[r2SCAN meta-GGA] O12P3SbTi (No. 161): number of 3d electrons per titanium atom in filled states = 1.9, DOS-weighted average of E − E_VBM over occupied Ti 3d states = -3.94 eV, number of 5s electrons per antimony atom in filled states = 0.6, DOS-weighted average of E − E_VBM over occupied Sb 5s states = -10.64 eV, number of 5p electrons per antimony atom in filled states = 1.1, DOS-weighted average of E − E_VBM over occupied Sb 5p states = -7.18 eV
[HSE06 hybrid DFT] Mn(PF6)2 (P-1): calculated Eg = 7.36 eV
[r2SCAN+rVV10 and r2SCAN] Ba5Se4S (Immm): Fröhlich coupling constant α for holes = 2.78, hole polaron stabilization energy = 68 meV, polaron mass for holes = 1.4 m0, averaged LO-phonon energy ELO = 23 meV
[TASK] magnesium germanium nitride (MgGeN2) (No. 8): effective mass of electrons = 0.26 m0